{"compound": "Ca4Mg2As2BiSb", "space_group": "Cm, no. 8", "system": "-0.5% uniaxial strain parallel to [001]", "method": "PBE0", "calculated min. direct gap [eV]": 2.330}
{"compound": "Ca2SSe", "space_group": "R-3m, no. 166", "system": "under biaxial strain of +1.5% in the (0001) plane, other dimensions fixed", "method": "PBEsol", "calculated min. direct gap [eV]": 2.855}
{"compound": "TaGaSeCl4", "space_group": "C2, no. 5", "method": "LDA", "calculated min. direct gap [eV]": 1.825}
{"compound": "C3H6N8", "space_group": "P-1, no. 2", "system": "biaxially strained by +1% in the (001) plane", "method": "HISS", "calculated min. direct gap [eV]": 5.926}
{"compound": "LiBeAs", "space_group": "P4/nmm, no. 129", "method": "HSE06@PBE", "calculated min. direct gap [eV]": 1.966}
{"compound": "HgCd3S4", "space_group": "P-4m2, no. 115", "system": "in the unit cell of HgZn3S4", "method": "PBEsol", "calculated min. direct gap [eV]": 0.852}
{"compound": "C3H5AuClN", "space_group": "P21/m, no. 11", "method": "rVV10", "calculated min. direct gap [eV]": 3.500}
{"compound": "CsTlPdSe2", "space_group": "Imm2, no. 44", "method": "DD-RSH-CAM+SOC", "calculated min. direct gap [eV]": 1.456}